Calculated properties

Cu<sub>3</sub>Zn<sub>2</sub> [R-3m] was studied in r²SCAN, where its unscreened plasma energy of free electrons equals 8.83 eV, its least unscreened plasma energy over polarisations equals 8.72 eV, its lowest plasmon equals 11.50 eV, its plasmonic quality −ε1/ε2 at 633 nm equals 2.1, its sunlight absorbed by an opaque piece equals 20 % and its daylight through a 10 nm film equals 36 %.